Computed values

PBEsol+SOC run on CuCo5Ni2 (Cmmm) finished: calculated bandgap energy = 0.00 eV
DFT-LDA run on TiW2S6 (P-6m2) (remark: doubtful: it includes the strain energy of another functional's geometry) finished: ΔE_f = -1.10 eV/atom
optPBE-vdW run on MnLa2CaO6 (R-3) finished: maximum site-projected spin moment = 2.715 μB
r2SCAN meta-GGA run on InAuTi4N2 (P-6m2) finished: electron-phonon resistivity at 300 K = 38.0 uOhm cm
vdW-DF3-opt1 run on Ti8MoWRh6 (I4/mmm) finished: calculated bandgap energy = 0.00 eV
r²SCAN+U run on perovskite FeCaO3 (Pnma) finished: V_zz at the Ca nucleus = -1.94 ×10²¹ V/m², η of the EFG at Ca = 0.67, Ca NQCC (absolute value) = 1.92 MHz, highest Ca NQR frequency = 0.391 MHz, V_zz at the Fe nucleus = -0.46 ×10²¹ V/m², η of the EFG at Fe = 0.34
r2SCAN meta-GGA run on Mo5Ge3C (P6_3/mcm) finished: rms vibrational amplitude of molybdenum along a single axis at T = 298 K = 0.061 Å, rms vibrational amplitude of germanium along a single axis at T = 298 K = 0.065 Å, rms vibrational amplitude of carbon along a single axis at T = 298 K = 0.068 Å
DD-RSH-CAM run on MgCd4S5 (I-4), Cd on Mg's site (remark: further charges may be stable) finished: charge-state transition level (2+/0) referenced to the VBM = 0.27 eV, charge-state transition level (2+/0) under the CBM = 2.99 eV
r2SCAN meta-GGA run on ScPt2Ba3O9 (P-3m1) finished: average Bader volume of Ba = 21.0 Å^3, average Bader volume of Pt = 11.7 Å^3, average Bader volume of Sc = 8.2 Å^3, average Bader volume of O = 11.9 Å^3
r²SCAN with HSE06 band edges run on Cd3O2S (Cc), Vac_Cd defect, site 4a at 0.06 0.23 0.51 (remark: further charges may be stable) finished: charge-state transition level (+/0) referenced to the VBM = 1.13 eV, charge-state transition level (+/0) under the CBM = 0.01 eV
r2SCAN meta-GGA run on Pd2NiHf (P4/mmm) finished: ratio of absorption cross-section to particle volume for a small sphere suspended in water at wavelengths of 400 to 700 nm = 7.4 μm²/μm³, ratio of absorption cross-section to particle volume for a small sphere suspended in water at wavelengths of 700 to 1350 nm = 1.3 μm²/μm³
r²SCAN+SOC run on VGa3O7 (R3m), p-type transport finished: peak thermoelectric power factor per relaxation time at room temperature = 16 ×10¹⁰ W/(m K² s), peak thermoelectric power factor per relaxation time at 600 K = 26 ×10¹⁰ W/(m K² s), peak thermoelectric power factor per relaxation time at 900 K = 29 ×10¹⁰ W/(m K² s)
r²SCAN+rVV10 run on Rh2Ba2Sb (C2/c) finished: nearest-neighbour bond length d(Rh–Sb) = 2.68 Å, nearest-neighbour bond length d(Ba–Rh) = 3.20 Å
r²SCAN+DMFT at 600 K with a fixed double counting, paramagnetic run on Ti3C2N (Immm) finished: PM-state E_gap (DMFT) = 0.0 eV, DMFT mass renormalization = 1.09, DMFT instantaneous local magnetic moment = 1.458 μB
r²SCAN with hybrid band edges run on amorphous Ta0.7Pr0.3O2.2/GaN heterojunction (remark: a learned potential made the glass; 4f levels left out) finished: hole injection barrier = 1.085 eV
r2SCAN meta-GGA run on Al8Pd3Y3 (C2/m) finished: C44 = 70.4 GPa, C55 = 38.0 GPa, C66 = 57.8 GPa, C15 = -8.5 GPa, C25 = -20.7 GPa, C35 = 19.7 GPa
HSE06 hybrid DFT run on AlMg3Ba2 (R-3m) finished: lowest ω_opt(Γ) (< 0 if imaginary) = 81.12 cm-1
DFT (PBEsol) run on Sr2FeIr4Ge3 (P-4m2), -1.5% uniaxial strain along [110] finished: magnetic moment = 0.31 μB/atom
r2SCAN meta-GGA run on Na5KH6 (C2/m) finished: mean atomic volume = 15.3 Å3/atom
DFT (PBEsol) run on AlRuCoTi (F-43m), (2 1 0) slab, no spin finished: surface formation energy = 3.04 J/m²
r²SCAN+U run on Sr3ZnCoO6 (C2/c) finished: phonon cutoff frequency = 610 cm-1, highest zone-center longitudinal optical phonon frequency = 610 cm-1, average phonon frequency = 299 cm-1, Debye characteristic temperature from the first moment of the phonon spectrum = 574 K, largest phonon band gap = 0 cm-1, phonon zero-point energy E_ZP = 55.6 meV/atom
r2SCAN meta-GGA run on WTa3K2O12 (R-3m) finished: nearest-neighbour bond length d(W–O) = 1.90 Å, nearest-neighbour bond length d(Ta–O) = 1.97 Å, nearest-neighbour bond length d(K–O) = 3.16 Å
r2SCAN meta-GGA run on ZnPtNiHf (I-4m2) finished: R(450 nm) = 53 %, R(550 nm) = 56 %, R(633 nm) = 55 %, R(650 nm) = 55 %
r²SCAN-L run on Hg4Au3Mg2 (C2/m) finished: DOS near E_F (about ±0.4 eV) = 0.273 states/eV per atom
r2SCAN meta-GGA run on CdAu3 (Pm-3m) finished: incompressibility = 132 GPa
r2SCAN meta-GGA run on AlLiNa2F6 (P2_1/c) finished: ε_s = 6.9
DFT (PBEsol) run on Zn7S6Se (R3m) finished: ε_s = 9.2
r2SCAN meta-GGA run on Ni4SrC2 (Cmmm) finished: nearest-neighbour bond length d(Ni–C) = 1.88 Å, nearest-neighbour bond length d(Sr–Ni) = 3.06 Å
r2SCAN meta-GGA run on CdCo3O4 (P-4m2) (remark: not the ground state) finished: mean atomic volume = 12.7 Å3/atom
r2SCAN meta-GGA run on Hf3CeO8 (P1), at 300 K finished: median MFP of heat-carrying phonons = 27 nm, v_median of heat-carrying phonons = 2.8 km/s, κ-weighted median phonon relaxation time = 8.3 ps
r2SCAN meta-GGA run on Ru2CaO6 (P-31m) finished: phonon cutoff frequency = 666 cm-1, highest zone-center longitudinal optical phonon frequency = 655 cm-1, average phonon frequency = 369 cm-1, Debye characteristic temperature from the first moment of the phonon spectrum = 707 K, largest phonon band gap = 82 cm-1, phonon zero-point energy E_ZP = 68.6 meV/atom
r2SCAN meta-GGA run on Ga2InBaGe (Imm2) finished: density of electronic states at ε_F = 0.23 per eV per atom